According to r²SCAN+rVV10, BiCs2Sb in No. 19 (temperature: 300) has a κL along c at 300 K (r2SCAN-BTE) of 0.20 W/(m K). At the r²SCAN level, Mg11Bi2Ba2Tl2F34 in No. 2 (temperature: 300) shows a κL along c at 300 K (r2SCAN-BTE) of 1.25 W/(m K).